Computed values

alpha-tin(II) oxide by rev-vdW-DF2 => volume of the unit cell 71.66 Å³, number of formula units Z 2
Cu3SbP2Cl2 (space group Fmm2) by PET-OMAD-S (machine-learned potential) => volume of the conventional unit cell 618.9 Å³, number of atoms in the cell 32
Ag2InIrO4 (space group P-31m) by HSE06 => conventional cell volume 334.6 Å³, number of formula units Z 3
HfTa2CrC4 (space group C2/m) by PBEsol => cell volume 172.0 Å³, number of atoms in the cell 16
Pb4CdSTe4 (space group R3m) by PBEsol => unit cell volume (hexagonal axes, 30 atoms) 909.1 Å³
Ti4Au5C3 (space group P6_3/mmc) by r²SCAN => unit cell volume (24 atoms) 336.0 Å³
Hf2TiC3 (space group I4/mmm) by BEEF-vdW => volume of the conventional unit cell 142.3 Å³, number of atoms in the cell 12
Ga5N4P (space group R3m) by r²SCAN => unit cell volume (hexagonal axes, Z = 3) 387.4 Å³, volume per atom 12.91 Å³
BaSrI2F2 (space group P4mm) by rev-vdW-DF2 => volume of the unit cell 163.7 Å³, number of atoms in the cell 6, volume per atom 27.29 Å³
TiWSi2O8 (space group Imm2) by HISS => volume of the unit cell (Z = 2) 221.3 Å³, volume per atom 9.219 Å³
Cu3MoO3 (space group Pmma) by r²SCAN => unit-cell volume (Z = 10) 895.3 Å³
FeIn2Se3S (space group Pc) by r2SCAN+rVV10 => conventional cell volume (14 atoms) 347.9 Å³, volume per atom 24.85 Å³
SnO2 (tin(IV) oxide) (space group R32) by SevenNet-l3i5+D3(BJ) (machine-learned potential) => unit cell volume (hexagonal axes) 723.3 Å³, number of atoms in the cell 27
MoSSe (space group P3m1) by rev-vdW-DF2 => unit cell volume 56.76 Å³, number of formula units Z 1
PtTe4Cl (space group C2/m) by r2SCAN+rVV10 => unit-cell volume (24 atoms) 691.9 Å³
ScAlN2 (space group P4/mmm) by PET-OMAD-S (machine-learned potential) => cell volume 39.65 Å³, number of atoms in the cell 4
In5P3AsSb (space group Cm) by r²SCAN => unit cell volume 559.7 Å³, number of formula units Z 2
Ag2Hg3I8 (space group P-42m) by r2SCAN+D4 => cell volume V (Z = 1) 529.1 Å³, volume per atom 40.70 Å³
SiO2 (silicon(IV) oxide) (space group P6_322) by Tersoff (force field) => volume of the conventional unit cell 198.0 Å³, number of atoms in the cell 12
NbGaAl2 (space group I-4m2) by r²SCAN => unit-cell volume 124.8 Å³, number of atoms in the cell 8
BaPdO3 (space group C2/m) by MACE-MPA-0 (machine-learned potential) => volume of the conventional unit cell (20 atoms) 312.9 Å³
Sn3SiS8 (space group C2) by PBEsol => unit cell volume 611.0 Å³, number of formula units Z 2
HfZr5CN5 (space group Cm) by PET-MAD-S 1.6 (machine-learned potential) => unit-cell volume (24 atoms) 293.5 Å³
ZrB12 (space group Fm-3m) by LAK => volume of the unit cell 407.7 Å³, number of atoms in the cell 52
SrCaLaSbO6 (space group P-1) by r²SCAN => unit cell volume 291.4 Å³, number of atoms in the cell 20
Rb2Zn3S4 (space group Ibam) by r²SCAN => volume of the unit cell 864.4 Å³, number of atoms in the cell 36
1T-niobium(IV) telluride (space group P-3m1) by optB86b-vdW => unit-cell volume (3 atoms) 79.30 Å³
Nb4W (space group P-1) by HSE12s => unit cell volume (Z = 1) 86.69 Å³
InGaS3 (space group P61) by r2SCAN+rVV10 => unit-cell volume (Z = 6) 700.2 Å³
InSbPAs (space group Pmm2) by PBEsol => volume of the conventional unit cell 89.38 Å³, number of formula units Z 1
MgZnO2 (space group R-3m) by rigid-ion Morse (force field) => unit cell volume (hexagonal axes) 111.4 Å³, number of atoms in the cell 12
B2NP (space group R3m) by PET-OMat-S (machine-learned potential) => volume of the unit cell (hexagonal axes, Z = 3) 105.6 Å³